DFT results

At the r2SCAN level, the (211) orthorhombic thorium monosilicide surface (space group #62) shows a vacuum work function of 3.1 eV. According to PBEsol, the (110) CsCl-type OsAl surface has a vacuum work function of 5.0 eV. According to r²SCAN+rVV10, the (101) orthorhombic TiMoTc surface (space group #63) has a vacuum work function of 4.1 eV. According to r2SCAN, the (111) surface of CrAl3 (space group I4/mmm) has a vacuum work function of 4.3 eV. According to r2SCAN, the (010) orthorhombic TiTa2C3 surface (space group #71) has a vacuum work function of 3.5 eV. At the r2SCAN level, the (0001) hexagonal Zr4SbN3 surface (space group #194) shows a vacuum work function of 5.2 eV. According to r2SCAN, the (111) orthorhombic Sr2Rh5B4 surface (space group #69) (terminated by a half-occupied layer of Rh over Sr) has a vacuum work function of 2.9 eV. According to r²SCAN+rVV10, the (001) surface of LaSbOSe2 (space group P4/nmm) (ending in Se over Sb) has a vacuum work function of 4.9 eV. According to r2SCAN, the (001) tetragonal NdOs2Si2 surface (space group #139) (terminated by Si over 2 Os) has a vacuum work function of 4.9 eV. At the TM level, a (100)-oriented film of SrScIn (about 7 Å thick (on the ordered crystal's own axes), with Sn for the outermost In) shows a vacuum work function of 3.2 eV. According to r2SCAN, the (101) tetragonal ScTa4C4 surface (space group #87) (terminated by Ta over C and Ta) has a vacuum work function of 3.7 eV. According to PBEsol, the neutral Sn vacancy (site 2 of 2) in a sheet of NbSn3S8 (36-atom cell) has a vacuum work function of 6.3 eV. At the r2SCAN level, the (001) surface of Sc6Ga2CO (space group P4/mmm) (ending in Sc2O over ScGa) shows a vacuum work function of 3.2 eV. According to r2SCAN, the (0001) surface of B82-Zr2Al (space group P63/mmc) (ending in ZrAl over Zr) has a vacuum work function of 3.7 eV. At the r2SCAN level, the (001) tetragonal RhAu2Zn3 surface (space group #123) (terminated by a half-occupied layer of Zn over Au, Zn and Rh) shows a vacuum work function of 3.9 eV. At the r2SCAN level, the (110) surface of TiNb4In (space group Cmmm) (ending in Nb over Nb and Ti) shows a vacuum work function of 3.9 eV. At the r2SCAN level, the (010) orthorhombic EuNiSi2 surface (space group #63) (terminated by a half-occupied layer of Eu over Ni) shows a vacuum work function of 2.1 eV. According to r2SCAN, the (110) surface of CaPtZn2 (space group Pnma) has a vacuum work function of 3.4 eV. According to r2SCAN, the (100) orthorhombic YReN3 surface (space group #62) has a vacuum work function of 4.2 eV. At the r2SCAN level, the (101) tetragonal LaCoSb2 surface (space group #129) (terminated by Sb over CoSb) shows a vacuum work function of 4.3 eV. According to r2SCAN, the (112) tetragonal NiIr3 surface (space group #139) has a vacuum work function of 5.3 eV. At the r2SCAN level, the (100) tetragonal Mo5Ge3 surface (space group #140) shows a vacuum work function of 4.0 eV. At the r2SCAN level, the (0001) hexagonal Hf5CuPb3 surface (space group #193) shows a vacuum work function of 3.6 eV. At the HISS level, the (11-20) trigonal YGaGe surface (space group #156) (8.2 Å film) (remark: doubtful) shows a vacuum work function of 4.2 eV. According to r2SCAN, the (110) orthorhombic Y5Pd2In4 surface (space group #55) (terminated by In over Y) has a vacuum work function of 3.3 eV. According to r2SCAN, the (311) orthorhombic FeNi2 surface (space group #65) has a vacuum work function of 5.0 eV. At the r2SCAN level, the (10-11) surface of hexagonal WSi2 (space group P6222) (ending in Si over WSi) shows a vacuum work function of 4.8 eV. When WSi2 (I4/mmm) is measured, the work function is 4.62 eV. According to r2SCAN, the (0001) hexagonal LaCo6Si4 surface (space group #187) (terminated by LaCo3Si over Co3Si3) has a vacuum work function of 3.5 eV. According to r2SCAN, the (110) surface of V3Co (space group Pm-3n) (no spin) has a vacuum work function of 4.1 eV. According to r2SCAN, the (015) orthorhombic SmMg2Ga4 surface (space group #71) has a vacuum work function of 3.9 eV. At the r2SCAN level, the (10-10) surface of BiAlIrO6 (space group P-31c) (ending in half a plane of Bi2O4 over AlIr) shows a vacuum work function of 5.6 eV. At the PBEsol level, the (001) orthorhombic Zr6CuAu2 surface (space group #69) shows a vacuum work function of 4.5 eV.